First-principles data

We ran DFT-r2SCAN on MgIr7 [Fm-3m] and found that its density is 19.95 g/cm³, its energy above competing phases is -15 meV/atom, its cohesive energy is 6.60 eV/atom and its states at Fermi level is 0.73 per eV per atom.

We ran DFT-r2SCAN on CuGe2SbTe4 [R3m] and found that its density is 6.32 g/cm³, its energy above competing phases is 92 meV/atom and its cohesive energy is 2.93 eV/atom.

We ran r2SCAN+U on MnY3O6 [P21/c, #14] and found that its density is 5.48 g/cm³ and its energy above competing phases is 114 meV/atom.

We ran optB86b-vdW on GaSCl [P-3m1, #164] and found that its density is 3.20 g/cm³ and its energy above competing phases is 12 meV/atom.

When NaHgAs [Pnma] is calculated with DFT-r2SCAN, the density is 7.14 g/cm³, the energy above competing phases is 23 meV/atom, the cohesive energy is 1.80 eV/atom and the states at Fermi level is 0.05 per eV per atom.

When Ti4MgN2 [Cmcm, #63] is calculated with DFT-r2SCAN, the density is 4.44 g/cm³, the energy above competing phases is 225 meV/atom, the cohesive energy is 5.31 eV/atom and the states at Fermi level is 0.39 per eV per atom.

We ran r2SCAN+U+rVV10 on Co8Mg3LiCsSi16O40F8 [C2/m, #12] and found that its density is 3.26 g/cm³ and its energy above competing phases is 9 meV/atom.

When Mg2Ga2O5 [C2/m] (no spin) is calculated with DFT-r2SCAN, the density is 4.85 g/cm³ and the cohesive energy is 5.06 eV/atom.

We ran DFT-r2SCAN on MgSrSi4 [P6/mmm, #191] and found that its density is 3.174 g/cm³, its mean distance to the nearest neighbour is 2.667 Å, its lattice constant a is 4.491 Å, its lattice constant c is 6.717 Å and its mean distance from the Si site to its 10 nearest neighbours is 2.890 Å.

When Sn3Co2Fe [Cmmm, #65] is calculated with DFT-r2SCAN, the density is 8.39 g/cm³, the energy above competing phases is 131 meV/atom, the cohesive energy is 3.93 eV/atom and the states at Fermi level is 0.39 per eV per atom.

We ran a learned potential on amorphous Mg0.63Si0.37Ox and found that its density is 2.755 g/cm³, its number density is 82.561 atoms/nm³ and its mean coordination of the cations is 4.545.

When ReSbSiO8 [C2221] is calculated with r2SCAN+rVV10, the density is 4.35 g/cm³, the energy above competing phases is 38 meV/atom and the cohesive energy is 5.44 eV/atom.